Calculated properties

At the PBEsol+DMFT at 1200 K with a fixed double counting level, Mn$_{2}$Co$_{3}$NiGe$_{2}$ [Pn-3m, no. 224] (double counting: fixed, kelvin: 1200) shows a magnetic-ion character at the poorer band edge in DMFT, set to 0 if gapless or if a wide band determines the gap of 0.0 %. According to PBEsol+DMFT at 600 K with a fixed double counting, Ni$_{3}$HgN [Pm-3m, no. 221] has a magnetic-ion character at the poorer band edge in DMFT, set to 0 if gapless or if a wide band determines the gap of 0.0 %. According to PBEsol+DMFT at 600 K, BaMnO$_{3}$ (barium manganese trioxide) [P6$_{3}$cm, no. 185] (double counting: following, kelvin: 600) has a magnetic-ion character at the poorer band edge in DMFT, set to 0 if gapless or if a wide band determines the gap of 58 %. At the PBEsol+DMFT at 600 K level, MnCl2 [Pnnm] (double counting: following, kelvin: 600) shows a magnetic-ion character at the poorer band edge in DMFT, set to 0 if gapless or if a wide band determines the gap of 0.0 %. At the PBEsol+DMFT at 600 K with U = 7 eV and no U on the anions level, Cr3SeCl7 [P3m1] (u: 7.0, double counting: following, kelvin: 600) shows a magnetic-ion character at the poorer band edge in DMFT, set to 0 if gapless or if a wide band determines the gap of 55 %. According to PBEsol+DMFT at 600 K with a fixed double counting, Ti3O5 [C2/m] (double counting: fixed, kelvin: 600) has a magnetic-ion character at the poorer band edge in DMFT, set to 0 if gapless or if a wide band determines the gap of 0.0 %. According to PBEsol+DMFT at 600 K, CoSbOF$_{5}$ [P2/c, no. 13] (double counting: following, kelvin: 600) has a magnetic-ion character at the poorer band edge in DMFT, set to 0 if gapless or if a wide band determines the gap of 3 % and a DMFT average long-lived local moment per Co atom of 2.9 μ_B. At the PBEsol+DMFT at 600 K level, CuMnF4 [I4/mcm] (double counting: following, kelvin: 600) shows a magnetic-ion character at the poorer band edge in DMFT, set to 0 if gapless or if a wide band determines the gap of 86 %. According to PBEsol+DMFT at 600 K, SrCa3MnO5 [P21/m] (double counting: following, kelvin: 600) has a magnetic-ion character at the poorer band edge in DMFT, set to 0 if gapless or if a wide band determines the gap of 2 %. At the PBEsol+DMFT at 600 K with J = 0.45 eV and a fixed double counting level, Sc3Cr2Si3 [Cmcm] (j: 0.45, double counting: fixed, kelvin: 600) shows a magnetic-ion character at the poorer band edge in DMFT, set to 0 if gapless or if a wide band determines the gap of 0.0 %. At the PBEsol+DMFT at 600 K with a fixed double counting level, L12 Fe$_{3}$Ge (double counting: fixed, kelvin: 600) shows a magnetic-ion character at the poorer band edge in DMFT, set to 0 if gapless or if a wide band determines the gap of 0.0 %. At the PBEsol+DMFT at 600 K level, Mg3NiMn2O6 [P-3m1] (double counting: following, kelvin: 600) shows a magnetic-ion character at the poorer band edge in DMFT, set to 0 if gapless or if a wide band determines the gap of 23 %. According to PBEsol+DMFT at 600 K, MgAlCrO$_{4}$ spinel [Imma, no. 74] has a magnetic-ion character at the poorer band edge in DMFT, set to 0 if gapless or if a wide band determines the gap of 82 % and a DMFT average long-lived local moment per Cr atom of 2.9 μ_B. According to PBEsol+DMFT at 600 K with a fixed double counting, V$_{2}$Ni$_{3}$Sb$_{3}$ [Imm2, no. 44] (double counting: fixed, kelvin: 600) has a magnetic-ion character at the poorer band edge in DMFT, set to 0 if gapless or if a wide band determines the gap of 0.0 %. According to PBEsol+DMFT at 600 K with a fixed double counting, Mg$_{3}$Co$_{5}$B$_{2}$ [Pbam, no. 55] (double counting: fixed, kelvin: 600) has a magnetic-ion character at the poorer band edge in DMFT, set to 0 if gapless or if a wide band determines the gap of 0.0 %. According to PBEsol+DMFT at 600 K with a fixed double counting, spinel Ni$_{3}$O$_{4}$ (double counting: fixed, kelvin: 600) has a magnetic-ion character at the poorer band edge in DMFT, set to 0 if gapless or if a wide band determines the gap of 0.0 %.